Crystal; Space group; Method; Average distance from Sr to its 17 nearest neighbors [Å]
SrCaPt2Ge2Si4; Amm2, #38; DFT (r2SCAN); 3.329